DFT (r2SCAN) predicts that orthorhombic H2O6STh (Pnma) has a distance to the convex hull of 0.0 meV/atom, an E_coh of 5.26 eV/atom, a mass density of 4.75 g/cm3 and a ΔHf (incl. SOC) of -2.202 eV/atom.

r2SCAN+SOC gives tetragonal InSc2Zn (P4/mmm) (+6.75% shear deformation between [100] and [001]) an electronic density of states near the Fermi level (within about 0.2 eV) of 0.690 states/eV per atom, an average Fermi velocity of 3.133 10⁵ m/s, an energy relative to the unstrained structure of 21.43 meV/atom and a shearing stress (τ) of 4.955 GPa.

r2SCAN+U gives rhombohedral Mn3O6W (R-3) a stiffness coefficient c11 of 218 GPa, a stiffness coefficient c12 of 113 GPa, a stiffness coefficient c13 of 104 GPa, a stiffness coefficient c33 of 173 GPa, a stiffness coefficient c44 of 55.5 GPa and a stiffness coefficient c14 of -4.6 GPa.

r2SCAN+rVV10 predicts that C18H24CuN2O16S2 (P-1) has a valence band edge splitting ΔEv between spin channels of 0.43 eV and a width of the fully spin-polarized energy window above the CBM of 0.64 eV.

DFT (r2SCAN) gives a (001) slab of tetragonal In5LaY4 (P4/mmm) (half a plane of La termination above In) an E_vac − EF of 2.12 eV.

DFT (r2SCAN) gives rhombohedral Al2O5Zn2 (R3m) a κL along the highest-κ direction at room temperature (r2SCAN, BTE) of 18.14 W/m-K.

DFT (r2SCAN) predicts that monoclinic GaOSc3 (C2/c) has a shear elastic modulus of 45.7 GPa, an elastic modulus of 117 GPa, a Poisson's ratio ν of 0.28, a mass density of 4.11 g/cm3, a hydrostatic bulk modulus of 89.3 GPa and a universal anisotropy index A^U of 1.6.

r2SCAN and r2SCAN+rVV10 predicts that BaCaMgBi2 (Cmc21) has a n (E ∥ a) of 3.283, a refractive index nb (E ∥ b) of 3.282 and an index of refraction for c-polarized light of 3.268.

DFT (r2SCAN) gives orthorhombic BaPd (Pnma) an unscreened plasma frequency of 1.16 eV, a Fermi velocity vF (rms) of 3.12 ×10⁵ m/s, a λ × ρ0 of 125 ×10⁻¹⁶ Ω m², a plasma frequency along the direction where it is lowest of 1.08 eV, a maximum plasma frequency of 1.29 eV and a resistivity scaling figure of merit ρλ for the best axis of 91.5 ×10⁻¹⁶ Ω m².

Boltzmann equation in PET-MAD, on a structure that the potential relaxed and DFT didn't predicts that KCuHgSiTe4 (P31) (temperature: 300) has an average phonon thermal conductivity at room temperature from Boltzmann transport with an ML potential of 0.31 W/m-K, a largest eigenvalue of the κl tensor at room temperature (MLIP + BTE) of 0.31 W/m-K, a lowest principal lattice thermal conductivity (LTC) at room temperature from a phonon BTE calculation with a machine learning potential (MLP) of 0.30 W/m-K, a highest-to-lowest directional ratio of lattice thermal conductivity κl at room temperature obtained by solving the BTE with a machine learning potential (MLP) of 1.01, a direction-averaged LTC in the isotopically pure limit at room temperature (MLP-based phonon BTE) of 0.31 W/m-K and a MLIP-predicted mean relative line width of the phonon modes at room temperature from the Peierls-Boltzmann equation of 7.33 %.

hybrid DFT (HSE06) predicts that normal spinel In2MgS4 has a computed band gap of 2.75 eV.

r2SCAN and r2SCAN+rVV10 gives Se2S (P1) (remark: signs depend on the cell's orientation) a r22^ion of -0.62 pm/V, a r11^ion of -0.43 pm/V, a r12^ion of -0.53 pm/V, a r33^ion of -0.16 pm/V, a r31^ion of -0.49 pm/V and a r51^ion of -0.21 pm/V.

DFT (r2SCAN) predicts that orthorhombic BaBe2O7Si2 (Pmn21) (at 600 kelvin) has a frequency ω at which the normalized cumulative κL of 100 nm grains reaches 50% of 159 cm-1 and a frequency ω at which the normalized cumulative κL of 100 nm grains reaches 90% of 556 cm-1.

PET-OMAD-S (machine-learned potential) gives tetragonal AuCuIn2S4 (I-4) (remark: without LO-TO splitting) a highest phonon wavenumber at q = 0 (without LO–TO splitting) of 306 cm-1.

DFT (r2SCAN) predicts that a neutral vacant Ni site (Va_Ni) in monoclinic AuCu8Ni2 (C2/m) (under nickel-rich conditions) has a formation energy before geometry optimization of 1.15 eV and a variation of the total magnetic moment of 0.0 Bohr magnetons.

r2SCAN+rVV10 predicts that the cubic Fe4N (100)/orthorhombic Sb2S3 (100) interface has a shortest interfacial contact distance of 2.22 angstrom and an interface dipole (ID) of 0.08 eV.

DFT (r2SCAN) gives monoclinic Ag6AlGa5 (C2/m) an unscreened plasma frequency of 8.00 eV, a Fermi velocity vF (rms) of 11.5 ×10⁵ m/s, a λ × ρ0 of 9.20 ×10⁻¹⁶ Ω m², a plasma frequency along the direction where it is lowest of 6.89 eV, a maximum plasma frequency of 8.51 eV and a resistivity scaling figure of merit ρλ for the best axis of 7.87 ×10⁻¹⁶ Ω m².

revPBE+D3 predicts that 1T-ZrSe2 (P-3m1) (remark: without LO-TO splitting) has a highest phonon wavenumber at q = 0 (without LO–TO splitting) of 257 cm-1.

DFT (r2SCAN) gives ZrTiAu4 (P4/mmm) an unscreened Drude plasma energy of 2.40 eV, a lowest principal unscreened plasma frequency of 1.62 eV, a lowest volume plasmon energy Ep of 10.82 eV, a percentage of solar radiation absorbed by an opaque slab of 49 %, a visible light transmission (VLT) through a 10 nm film of 22 % and a width of the hyperbolic region of 0.00 eV.

r2SCAN+SOC predicts that conduction electrons in rhombohedral AsCuO3 (R-3) (remark: The undoped crystal's own electrons and holes change the coefficient by 10 μV/K or more up to 10²⁰ per cm³ at 300 K, up to 10²⁰ at 600 K and up to 10²⁰ at 900 K, and the second set's often at heavier doping and lower temperature too. Those values hang on the overlap, and on giving electrons and holes the same relaxation time. r2SCAN can close a real gap. HSE06 gives these bands a gap of 0.80 eV) has a maximum power factor per unit relaxation time (PF/τ) at room temperature of 2.7 ×10¹⁰ W/(m K² s), a maximum power factor per unit relaxation time (PF/τ) at 600 K of 6.5 ×10¹⁰ W/(m K² s) and a maximum power factor per unit relaxation time (PF/τ) at 900 K of 11 ×10¹⁰ W/(m K² s).

r2SCAN+SOC predicts that monoclinic Pd5Sn (C2) has a computed band gap of 0.00 eV.

DFT (r2SCAN) gives cubic CoInPdSc (F-43m) (remark: metallic, and in good metals electrons carry most of the heat) a B/G of 1.99, a longitudinal wave velocity of 4.99 km s⁻¹, a transverse speed of sound of 2.74 km s⁻¹, a mean sound velocity vm of 3.05 km s⁻¹, a Debye temperature (ΘD) of 357 K and a minimum lattice contribution to the thermal conductivity of 0.90 W/m-K.

DFT (r2SCAN) predicts that a (150) slab of orthorhombic BNiV (Cmcm) (treated as non-magnetic) has an E_vac − EF of 4.78 eV.

r2SCAN with HSE06 band edges gives a S-on-In antisite (S_In) in cubic In2S4Zn (Fd-3m) a trap level Et − Ev (+/0) of 1.12 eV, a trap depth Ec − Et (+/0) of 1.24 eV, a trap level Et − Ev (0/−) of 1.79 eV and a trap depth Ec − Et (0/−) of 0.57 eV.

DFT (r2SCAN) predicts that cubic Re2TiW (Fm-3m) has a computed band gap of 0.00 eV.

r2SCAN+U gives Sr2NiF8 (C2/m) a Ni–F nearest-neighbor distance of 1.76 angstrom and a Sr–F nearest-neighbor distance of 2.38 angstrom.

r2SCAN+U predicts that V4O3F9 (P1) has a V–O nearest-neighbor distance of 1.61 angstrom and a V–F nearest-neighbor distance of 1.91 angstrom.

DFT (r2SCAN) gives monoclinic B2BaH2O5 (P2/c) a distance to the convex hull of 0.0 meV/atom, an E_coh of 5.71 eV/atom and a mass density of 4.05 g/cm3. Experimentally, B2BaH2O5 (phase not stated) has a density of 3.3 g/cm³ (298 K).

hybrid DFT (HSE06) predicts that tetragonal In4MnSe8Zn (P-4) has a computed minimum direct energy gap of 1.99 eV.

r2SCAN+U gives Na2SrVO(PO4)2 (Pnma) a valence band edge splitting ΔEv between spin channels of 1.05 eV and a width of the fully spin-polarized energy window above the CBM of 0.77 eV.

DFT (r2SCAN) gives a (112) slab of tetragonal CuF4Y (I41/a) an E_surf of 0.34 J/m2.

hybrid DFT (HSE06) predicts that tetragonal CaF8GdLi2 (I-4) has a computed band gap in one spin channel of 10.50 eV.